First-principles data

crystal, space group, method, result
ThCdGe, "I4/mmm, No. 139", r2SCAN, cell volume V (Z = 4) 293.5 Å³
WS₃, "P6/mmm, No. 191", PET-MAD-S 1.6 (machine-learned potential), cell volume V (12 atoms) 325.1 Å³